Simulation summary

According to r2SCAN+rVV10, trigonal Sc2C (01-11) deposited on hexagonal AlN (10-10) has a shortest distance across of 2.09 Å and an interface dipole of -0.34 eV.
At the r2SCAN+rVV10 level, orthorhombic Ru2Si (010) deposited on orthorhombic Si2N2O (110) shows a shortest distance across of 1.79 Å and an interface dipole of -0.30 eV.
According to r2SCAN+rVV10, hexagonal C (0001) deposited on cubic Si (111) has a shortest distance across of 2.09 Å.
According to r2SCAN+rVV10, C2/m Ni3Sn4(001) on F-43m BAs(110) has a shortest distance across of 2.08 Å and an interface dipole of -0.64 eV.
At the r2SCAN+rVV10 level, cubic VN (100) deposited on TiO2 (110) [P42/mnm] shows a shortest distance across of 2.01 Å and an interface dipole of -1.48 eV.
At the r2SCAN+rVV10 level, fcc Al (100) deposited on monoclinic Ga2O3 (100) shows a shortest distance across of 1.87 Å and an interface dipole of 0.415 eV.
According to r2SCAN+rVV10, fcc Ag (111) deposited on hexagonal MoTe2 (0001) has a shortest distance across of 2.85 Å and an interface dipole of 0.199 eV.
At the r2SCAN+rVV10 level, tetragonal Pb2ZrTiO6 (110) [perovskite (100)] deposited on tetragonal AgLaOS (001) shows a shortest distance across of 2.39 Å and an interface dipole of 0.335 eV.
According to r2SCAN+rVV10, cubic TiC (100) deposited on cubic LiBr (100) has a shortest distance across of 2.37 Å and an interface dipole of 0.00 eV.
According to r2SCAN+rVV10, body-centered tetragonal In (001) deposited on tetragonal Ga2AsP (100) [zincblende (110)] has a shortest distance across of 2.59 Å and an interface dipole of -0.76 eV.
At the r2SCAN+rVV10 level, Pm-3m LaZn(110) on I-42d AgInTe2(110) shows a shortest distance across of 2.54 Å and an interface dipole of -1.13 eV.
According to r2SCAN+rVV10, Fd-3m Pd13Te3(100) on Fmmm Rb2P3(011) has a shortest distance across of 2.25 Å and an interface dipole of 2.90 eV.